When K3BaSrBi3S8 in R-3m, no. 166 is calculated with a fit to the RPA's screening (on r2SCAN's bands), the screening parameter is 1.20 Å⁻¹.
We ran r2SCAN+rVV10 on BaCeAlS4 in P2_1/m, no. 11 and found that its Ba 5p PDOS per atom integrated over occupied states is 6.0, its barycentre of the filled part of the Ba 5p band referenced to the valence band edge Ev is -13.36 eV, its Ce 5d PDOS per atom integrated over occupied states is 1.7, its Ce 4f PDOS per atom integrated over occupied states is 1.2, its barycentre of the filled part of the Ce 4f band referenced to the valence band edge Ev is -0.25 eV and its Al 3p PDOS per atom integrated over occupied states is 1.7.